Simulation summary

Task: estimate the r2SCAN result for FePt2 [Cmcm].
Answer: magnetization M 1.31 μB per atom

Q: What does r2SCAN give for NiRh5Se8 [F-43m]?
A: The magnetization M is 0.00 μB per atom.

Task: estimate the r2SCAN result for tetragonal CoK2CsO2 [I4/mmm].
Answer: magnetization M 0.00 μB per atom

Task: estimate the r2SCAN+rVV10 result for Rb4La3NpSe8 [R-3m].
Answer: magnetization M 0.25 μB per atom

Task: estimate the r2SCAN result for rhombohedral InSc2S [R-3m].
Answer: magnetization M 0.00 μB per atom

Q: What does r2SCAN give for orthorhombic CoAcC2 [Amm2]?
A: The magnetization M is 0.00 μB per atom.

Q: What does HSE06+D3 give for zinc-blende CdTe?
A: The magnetization M is 0.00 μB per atom.

Task: estimate the r2SCAN+rVV10 result for orthorhombic CdCa2SrO4 [Cmmm].
Answer: magnetization M 0.00 μB per atom